Calculated properties

| Compound | Symmetry | System | Functional | Remark | Result |
|---|---|---|---|---|---|
| anticotunnite sodium sulphide | - | free holes | HSE06 + SOC | - | thermoelectric power at 600 K and a carrier density of 1e+18 cm⁻³ 766 μV K⁻¹; thermoelectric power at 600 K and a carrier density of 1e+19 cm⁻³ 568 μV K⁻¹; thermoelectric power at 600 K and a carrier density of 1e+20 cm⁻³ 374 μV K⁻¹; thermoelectric power at 600 K and a carrier density of 1e+21 cm⁻³ 199 μV K⁻¹ |
| strontium orthogermanate | Fddd, no. 70 | n-type carriers | r2SCAN + SOC | - | thermoelectric power at 600 K and a carrier density of 1e+18 cm⁻³ -469 μV K⁻¹; thermoelectric power at 600 K and a carrier density of 1e+19 cm⁻³ -274 μV K⁻¹; thermoelectric power at 600 K and a carrier density of 1e+20 cm⁻³ -107 μV K⁻¹ |
| rock-salt gallium nitride | - | n-type carriers | HSE06 + SOC | - | thermoelectric power at 600 K and a carrier density of 1e+18 cm⁻³ -503 μV K⁻¹; thermoelectric power at 600 K and a carrier density of 1e+19 cm⁻³ -307 μV K⁻¹; thermoelectric power at 600 K and a carrier density of 1e+20 cm⁻³ -130 μV K⁻¹ |
| AgAsCaO4 | Cmcm, no. 63 | free holes | HSE06 + SOC | - | thermoelectric power at 600 K and a carrier density of 1e+18 cm⁻³ 765 μV K⁻¹; thermoelectric power at 600 K and a carrier density of 1e+19 cm⁻³ 567 μV K⁻¹; thermoelectric power at 600 K and a carrier density of 1e+20 cm⁻³ 370 μV K⁻¹; thermoelectric power at 600 K and a carrier density of 1e+21 cm⁻³ 181 μV K⁻¹ |
| C2K2Pt | P-3m1, no. 164 | free holes | r2SCAN + SOC | The undoped crystal's own electrons and holes change the coefficient by 10 μV/K or more up to 10¹⁸ per cm³ at 600 K and up to 10¹⁹ at 900 K, and the second set's often at heavier doping and lower temperature too. Those values hang on the gap, and on giving electrons and holes the same relaxation time. r2SCAN usually makes a gap too narrow. HSE06 gives these bands a gap of 1.32 eV | thermoelectric power at 600 K and a carrier density of 1e+18 cm⁻³ 700 μV K⁻¹; thermoelectric power at 600 K and a carrier density of 1e+19 cm⁻³ 526 μV K⁻¹; thermoelectric power at 600 K and a carrier density of 1e+20 cm⁻³ 327 μV K⁻¹; thermoelectric power at 600 K and a carrier density of 1e+21 cm⁻³ 119 μV K⁻¹ |
| 1:2 ordered perovskite barium magnesium niobate | - | free holes | HSE06 + SOC | - | thermoelectric power at 600 K and a carrier density of 1e+18 cm⁻³ 805 μV K⁻¹; thermoelectric power at 600 K and a carrier density of 1e+19 cm⁻³ 607 μV K⁻¹; thermoelectric power at 600 K and a carrier density of 1e+20 cm⁻³ 409 μV K⁻¹; thermoelectric power at 600 K and a carrier density of 1e+21 cm⁻³ 211 μV K⁻¹ |
| AgGa5Te8 | C2, no. 5 | n-type carriers | HSE06 + SOC | - | thermoelectric power at 600 K and a carrier density of 1e+18 cm⁻³ -390 μV K⁻¹; thermoelectric power at 600 K and a carrier density of 1e+19 cm⁻³ -216 μV K⁻¹; thermoelectric power at 600 K and a carrier density of 1e+20 cm⁻³ -97 μV K⁻¹ |
| BiClO2Sr | Cmcm, no. 63 | free holes | HSE06 + SOC | - | thermoelectric power at 600 K and a carrier density of 1e+18 cm⁻³ 737 μV K⁻¹; thermoelectric power at 600 K and a carrier density of 1e+19 cm⁻³ 539 μV K⁻¹; thermoelectric power at 600 K and a carrier density of 1e+20 cm⁻³ 340 μV K⁻¹; thermoelectric power at 600 K and a carrier density of 1e+21 cm⁻³ 140 μV K⁻¹ |
| barium hexafluoroantimonate | P-1, no. 2 | free holes | r2SCAN + SOC | The holes are so heavy that they may hop rather than move in bands, which the calculation assumes | thermoelectric power at 600 K and a carrier density of 1e+18 cm⁻³ 894 μV K⁻¹; thermoelectric power at 600 K and a carrier density of 1e+19 cm⁻³ 696 μV K⁻¹; thermoelectric power at 600 K and a carrier density of 1e+20 cm⁻³ 498 μV K⁻¹; thermoelectric power at 600 K and a carrier density of 1e+21 cm⁻³ 300 μV K⁻¹ |
| AgGeInS4 | I-4, no. 82 | free holes | r2SCAN + SOC | - | thermoelectric power at 600 K and a carrier density of 1e+18 cm⁻³ 794 μV K⁻¹; thermoelectric power at 600 K and a carrier density of 1e+19 cm⁻³ 595 μV K⁻¹; thermoelectric power at 600 K and a carrier density of 1e+20 cm⁻³ 397 μV K⁻¹; thermoelectric power at 600 K and a carrier density of 1e+21 cm⁻³ 202 μV K⁻¹ |
| As3LaMg3 | P63/mmc, no. 194 | free holes | HSE06 + SOC | - | thermoelectric power at 600 K and a carrier density of 1e+18 cm⁻³ 613 μV K⁻¹; thermoelectric power at 600 K and a carrier density of 1e+19 cm⁻³ 415 μV K⁻¹; thermoelectric power at 600 K and a carrier density of 1e+20 cm⁻³ 220 μV K⁻¹; thermoelectric power at 600 K and a carrier density of 1e+21 cm⁻³ 84 μV K⁻¹ |
| kawazulite (Bi2SeTe2) | - | n-type carriers | HSE06 + SOC | - | thermoelectric power at 600 K and a carrier density of 1e+18 cm⁻³ -81 μV K⁻¹; thermoelectric power at 600 K and a carrier density of 1e+19 cm⁻³ -200 μV K⁻¹; thermoelectric power at 600 K and a carrier density of 1e+20 cm⁻³ -86 μV K⁻¹ |
| monoclinic lithium stannate | - | free holes | r2SCAN + SOC | - | thermoelectric power at 600 K and a carrier density of 1e+18 cm⁻³ 865 μV K⁻¹; thermoelectric power at 600 K and a carrier density of 1e+19 cm⁻³ 667 μV K⁻¹; thermoelectric power at 600 K and a carrier density of 1e+20 cm⁻³ 468 μV K⁻¹; thermoelectric power at 600 K and a carrier density of 1e+21 cm⁻³ 272 μV K⁻¹ |
| GaO3Y | C2/c, no. 15 | n-type carriers | HSE06 + SOC | - | thermoelectric power at 600 K and a carrier density of 1e+18 cm⁻³ -472 μV K⁻¹; thermoelectric power at 600 K and a carrier density of 1e+19 cm⁻³ -277 μV K⁻¹; thermoelectric power at 600 K and a carrier density of 1e+20 cm⁻³ -109 μV K⁻¹ |
| BeMgSe2 | Cm, no. 8 | n-type carriers | r2SCAN + SOC | - | thermoelectric power at 600 K and a carrier density of 1e+18 cm⁻³ -584 μV K⁻¹; thermoelectric power at 600 K and a carrier density of 1e+19 cm⁻³ -386 μV K⁻¹; thermoelectric power at 600 K and a carrier density of 1e+20 cm⁻³ -197 μV K⁻¹; thermoelectric power at 600 K and a carrier density of 1e+21 cm⁻³ -61 μV K⁻¹ |
| La2LiNbO6 | P21/c, no. 14 | n-type carriers | HSE06 + SOC | - | thermoelectric power at 600 K and a carrier density of 1e+18 cm⁻³ -748 μV K⁻¹; thermoelectric power at 600 K and a carrier density of 1e+19 cm⁻³ -550 μV K⁻¹; thermoelectric power at 600 K and a carrier density of 1e+20 cm⁻³ -353 μV K⁻¹; thermoelectric power at 600 K and a carrier density of 1e+21 cm⁻³ -166 μV K⁻¹ |
| sodium borohydride | P42/nmc, no. 137 | n-type carriers | HSE06 + SOC | - | thermoelectric power at 600 K and a carrier density of 1e+18 cm⁻³ -620 μV K⁻¹; thermoelectric power at 600 K and a carrier density of 1e+19 cm⁻³ -423 μV K⁻¹; thermoelectric power at 600 K and a carrier density of 1e+20 cm⁻³ -242 μV K⁻¹; thermoelectric power at 600 K and a carrier density of 1e+21 cm⁻³ -108 μV K⁻¹ |
| O8SiSn6 | P63mc, no. 186 | n-type carriers | HSE06 + SOC | - | thermoelectric power at 600 K and a carrier density of 1e+18 cm⁻³ -600 μV K⁻¹; thermoelectric power at 600 K and a carrier density of 1e+19 cm⁻³ -402 μV K⁻¹; thermoelectric power at 600 K and a carrier density of 1e+20 cm⁻³ -213 μV K⁻¹; thermoelectric power at 600 K and a carrier density of 1e+21 cm⁻³ -49 μV K⁻¹ |
| GaAs | P42/mnm | holes | r2SCAN + SOC | The undoped crystal's own electrons and holes change the coefficient by 10 μV/K or more up to 10¹⁸ per cm³ at 900 K, and the second set's often at heavier doping and lower temperature too. Those values hang on the gap, and on giving electrons and holes the same relaxation time. r2SCAN usually makes a gap too narrow. HSE06 gives these bands a gap of 1.24 eV | thermoelectric power at 600 K and a carrier density of 1e+18 cm⁻³ 548 μV K⁻¹; thermoelectric power at 600 K and a carrier density of 1e+19 cm⁻³ 354 μV K⁻¹; thermoelectric power at 600 K and a carrier density of 1e+20 cm⁻³ 177 μV K⁻¹; thermoelectric power at 600 K and a carrier density of 1e+21 cm⁻³ 73 μV K⁻¹ |
| Zn2GeF6 | P-31m | electrons | HSE06 + SOC | - | thermoelectric power at 600 K and a carrier density of 1e+18 cm⁻³ -528 μV K⁻¹; thermoelectric power at 600 K and a carrier density of 1e+19 cm⁻³ -331 μV K⁻¹; thermoelectric power at 600 K and a carrier density of 1e+20 cm⁻³ -151 μV K⁻¹; thermoelectric power at 600 K and a carrier density of 1e+21 cm⁻³ -49 μV K⁻¹ |